DFT results

r²SCAN predicts that HfPd14Al (No. 123) has a Hf 5d orbital occupancy per atom of 2.6, a band center ε_5d − E_F of occupied Hf states of -3.39 eV, a Pd 4d orbital occupancy per atom of 9.3, a band center ε_4d − E_F of occupied Pd states of -2.66 eV, an Al 3p orbital occupancy per atom of 2.0 and a band center ε_3p − E_F of occupied Al states of -3.92 eV.
r²SCAN+U gives Tl4HgPu3O12 (No. 12) a Tl 6s orbital occupancy per atom of 1.8, a centre of gravity of the occupied Tl 6s states with respect to the top of the valence band of -3.02 eV, a Tl 6p orbital occupancy per atom of 0.5, a centre of gravity of the occupied Tl 6p states with respect to the top of the valence band of -3.15 eV, a Hg 5d orbital occupancy per atom of 9.8 and a centre of gravity of the occupied Hg 5d states with respect to the top of the valence band of -5.69 eV.